| Formula | Space group | Functional | Remark | Net moment per formula unit [μB] |
|---|---|---|---|---|
| YGeO3 | P-31m, no. 162 | r2SCAN | - | 0.00 |
| NbTi2C | C2/m, no. 12 | r2SCAN | - | 0.00 |
| ZrScMnF9 | P3m1, no. 156 | PBEsol | - | 0.00 |
| ferric vanadate | Cmmm, no. 65 | LDA | other calculations of this phase find no net moment | 1.41 |
| CuLiO2 | Pnma, no. 62 | PBE0 | - | 0.00 |
| Fe2Zr2Mg | P4/mbm, no. 127 | r2SCAN | - | 3.48 |
| L12 PdNi3 | - | PBE | - | 2.33 |
| Mn4NaAsTe3 | P4mm, no. 99 | r²SCAN+rVV10 | - | 0.00 |